Q: What does AMSET without the carriers' screening of phonons (r²SCAN's bands fitted to HSE06's, with spin-orbit coupling) give for monoclinic W3Te4Se2 (#15) (temperature: 900, bands: hse06, carriers: electrons, doping: 19)?
A: The Seebeck coefficient calculated with AMSET at 900 K and an electron concentration of 10¹⁹ cm⁻³ is -524 μV K⁻¹.